DFT results

Ta₂Nb₆V [#2] by r²SCAN -> average Bader charge of Ta -0.12 e, average Bader charge of Nb 0.01 e, average Bader charge of V 0.20 e
BaAsSe2 [C2] by r2SCAN+rVV10 -> average Bader charge of Ba 1.48 e, average Bader charge of As 0.22 e, average Bader charge of Se -0.85 e
Sc₂TiO₅ [#62] by r²SCAN -> average Bader charge of Sc 2.12 e, average Bader charge of Ti 2.33 e, average Bader charge of O -1.31 e
MgAuZnGa [#160] by r²SCAN -> average Bader charge of Mg 1.59 e, average Bader charge of Au -1.49 e, average Bader charge of Zn 0.00 e, average Bader charge of Ga -0.10 e
Co₂Ir [#63] by r²SCAN -> average Bader charge of Co 0.33 e, average Bader charge of Ir -0.65 e
PrZnSn [#194] by r²SCAN -> average Bader charge of Pr 1.45 e, average Bader charge of Zn -0.38 e, average Bader charge of Sn -1.07 e
Cs3Sc3ZrS8 [R-3m] by r2SCAN+rVV10 -> average Bader charge of Cs 0.80 e, average Bader charge of Sc 1.89 e, average Bader charge of Zr 2.23 e, average Bader charge of S -1.29 e
PrAgSb₂ [#129] by r2SCAN+rVV10 -> average Bader charge of Pr 1.52 e, average Bader charge of Ag -0.16 e, average Bader charge of Sb -0.68 e
Ba₂Pt₇Al₁₂ [#174] by r²SCAN -> average Bader charge of Ba 1.19 e, average Bader charge of Pt -3.42 e, average Bader charge of Al 1.80 e
ZrNi₄Rh [#216] by r²SCAN -> average Bader charge of Zr 1.74 e, average Bader charge of Ni -0.28 e, average Bader charge of Rh -0.61 e
Mg₂Ag₇Al₂ [#44] by r²SCAN -> average Bader charge of Mg 1.58 e, average Bader charge of Ag -0.74 e, average Bader charge of Al 1.01 e
TlPHSe₃ [#12] by r2SCAN+rVV10 -> average Bader charge of Tl 0.63 e, average Bader charge of P 0.45 e, average Bader charge of H 0.14 e, average Bader charge of Se -0.40 e
SrPd₄In [#216] by r²SCAN -> average Bader charge of Sr 1.33 e, average Bader charge of Pd -0.44 e, average Bader charge of In 0.44 e
Ni2RuRh [I-4m2] by r²SCAN -> average Bader charge of Ni 0.08 e, average Bader charge of Ru 0.06 e, average Bader charge of Rh -0.23 e
Ni₅(SeO₃)₄Br₂ [#2] by r2SCAN+U -> average Bader charge of Ni 1.35 e, average Bader charge of Se 2.08 e, average Bader charge of Br -0.62 e, average Bader charge of O -1.16 e
Ra2HfSe2S2 [I4/mmm] by r2SCAN+rVV10 -> average Bader charge of Ra 1.53 e, average Bader charge of Hf 2.20 e, average Bader charge of Se -1.33 e, average Bader charge of S -1.30 e